DFT results

Sn vacancy in orthorhombic SrSnO3 [Pnma] was studied in r2SCAN with HSE06 band edges, where its unpaired electrons (charge -3) equals 1 and its unpaired electrons (charge -4) equals 0.00.
Within r2SCAN with HSE06 band edges, Hf vacancy in Na2HfSi2O7 [P-1] is found to have a unpaired electrons (charge 0) of 2, a unpaired electrons (charge -1) of 1, a unpaired electrons (charge -3) of 1 and a unpaired electrons (charge -4) of 0.00.
Within r2SCAN+rVV10 with HSE06 band edges, Li replacing Mg in Mg2CdTe3 [Cc] (site at 0.0 0.25 0.5, multiplicity 4, Wyckoff letter a) (remark: further charges may be stable) is found to have a unpaired electrons (charge 0) of 1 and a unpaired electrons (charge -1) of 0.00.
Within r2SCAN with HSE06 band edges, S vacancy in Cu2Al2Se3S [C2] is found to have a unpaired electrons (charge +2) of 0.00, a unpaired electrons (charge 0) of 0.00, a unpaired electrons (charge -1) of 1 and a unpaired electrons (charge -2) of 0.00.
A Mg monovacancy in diopside (calcium magnesium metasilicate) [C2/c] was studied in r2SCAN with HSE06 band edges (remark: further charges may be stable), where its unpaired electrons (charge +2) equals 0.00, its unpaired electrons (charge -1) equals 1 and its unpaired electrons (charge -2) equals 0.00.
F replacing O in Au2(SeO3)2(SeO4) [Cmc21] (site at 0 0.29 0.81, multiplicity 4, Wyckoff letter a) was studied in r2SCAN+rVV10 with HSE06 band edges, where its unpaired electrons (charge +1) equals 0.00, its unpaired electrons (charge 0) equals 1 and its unpaired electrons (charge -1) equals 0.00.
Within r2SCAN with HSE06 band edges, C on N's site in MgHfN2 [I41/amd] is found to have a unpaired electrons (charge +3) of 0.00, a unpaired electrons (charge 0) of 1 and a unpaired electrons (charge -1) of 0.00.
Within r2SCAN with HSE06 band edges, La replacing Sr in Sr2MgH6 [P-3m1] (remark: further charges may be stable) is found to have a unpaired electrons (charge +1) of 0.00 and a unpaired electrons (charge 0) of 1.